Calculated properties

Compound	Symmetry	Functional	Result
Al16 Hf6 Os7	Fm-3m	r2SCAN	shear modulus G 76.5 GPa; Young modulus 200 GPa; Poisson's ratio ν 0.31; volumetric mass density 10.2 g/cm3; K 176 GPa; universal elastic anisotropy index 1.4
Cr1 Ga1 V6	Pm-3	r2SCAN	shear modulus G 89.9 GPa; Young modulus 230 GPa; Poisson's ratio ν 0.28; volumetric mass density 6.71 g/cm3; K 171 GPa; universal elastic anisotropy index 0.08
Au1 Pd1 Si1	F-43m	r2SCAN	shear modulus G 34.7 GPa; Young modulus 97.0 GPa; Poisson's ratio ν 0.40; volumetric mass density 11.1 g/cm3; K 156 GPa; universal elastic anisotropy index 0.06
Ga1 Y3	Pm-3m	r2SCAN	shear modulus G 31 GPa; Young modulus 76 GPa